| Formula | Space group | Theory | Remark | Result |
|---|---|---|---|---|
| Ba3Fe2PbO9 | P-3m1 | r2SCAN meta-GGA | - | unit-cell volume 199.9 Å³; number of formula units Z 1; volume per atom 13.33 Å³ |
| tetragonal GaMgY | No. 129 | DFT (PBE) | - | volume of the unit cell (Z = 2) 139.1 Å³ |
| VW3N5 | Cm | r2SCAN meta-GGA | - | cell volume (18 atoms) 187.8 Å³ |
| Mg3Sb2 | P-3m1 | SevenNet-0+D3(BJ) (machine-learned potential) | - | unit-cell volume (5 atoms) 126.5 Å³ |
| BaCuSn3 | I4mm | DFT (PBEsol) | - | volume of the unit cell 259.8 Å³; number of formula units Z 2 |
| MoPd | R-3m | DFT (PBEsol) | - | unit cell volume (hexagonal axes, Z = 3) 88.85 Å³; volume per atom 14.81 Å³ |
| rhombohedral AsGaSZn | No. 160 | r2SCAN+D3(BJ)-ATM | - | unit cell volume (hexagonal axes, Z = 3) 252.3 Å³ |
| SrPtBi2 | Cmmm | PET-OMAD-S (machine-learned potential) | - | volume of the unit cell 235.5 Å³; number of formula units Z 2 |
| MgCu2SnTe4 | P-42m | DFT-LDA | - | unit cell volume 228.4 Å³; number of formula units Z 1 |
| Rb2TlLuCl6 | P4/mmm | rev-vdW-DF2 | - | unit cell volume 354.6 Å³; number of atoms in the cell 10 |
| Sc5Si3 | P63/mcm | DFT (PBEsol) | - | volume of the conventional unit cell (16 atoms) 305.0 Å³ |
| trigonal In2NbO3 | No. 147 | r2SCAN meta-GGA | - | unit-cell volume 209.8 Å³; number of atoms in the cell 12 |
| clinopyroxene ZnSiO3 | C2/c | r2SCAN meta-GGA | - | unit cell volume 443.6 Å³; number of formula units Z 8 |
| Sn2VO5 | P21/c | r2SCAN+U+rVV10 | - | volume of the unit cell (64 atoms) 785.9 Å³ |
| orthorhombic BN | No. 42 | GFN1-xTB (tight binding) | - | volume of the unit cell 74.29 Å³; number of atoms in the cell 8; volume per atom 9.286 Å³ |
| CdHfPd2 | Fm-3m | HSE06 hybrid DFT | - | unit-cell volume 278.7 Å³; number of formula units Z 4; volume per atom 17.42 Å³ |
| TaW2 | I4/mmm | SCAN | - | cell volume V (Z = 2) 96.39 Å³ |
| tetragonal O3PbTi | No. 99 | DFT (PBE) | doubtful: it relaxed to a cell whose proportions differ from the given one's by over 8% | unit cell volume 69.73 Å³; number of formula units Z 1 |
| monoclinic AgAuIn2O4 | No. 10 | SevenNet-l3i5+D3(BJ) (machine-learned potential) | - | volume of the conventional unit cell 120.8 Å³; number of formula units Z 1 |
| rhombohedral O6Sc3V | No. 146 | MACE-MPA-0 (machine-learned potential) | - | volume of the conventional unit cell (hexagonal axes) 349.4 Å³; number of atoms in the cell 30; volume per atom 11.65 Å³ |
| hexagonal Au5N3V4 | No. 187 | r2SCAN meta-GGA | - | unit cell volume (12 atoms) 153.4 Å³; volume per atom 12.78 Å³ |
| Ge | - | DFT (PBEsol) | - | cell volume V (8 atoms) 183.9 Å³; volume per atom 22.99 Å³ |
| rhombohedral N2O6Zn | No. 148 | r2SCAN+rVV10 | - | cell volume (hexagonal axes) 287.8 Å³; number of formula units Z 3 |
| Cs2AsS5 | P-1 | r2SCAN+rVV10 | - | unit cell volume 503.4 Å³; number of formula units Z 2; volume per atom 31.46 Å³ |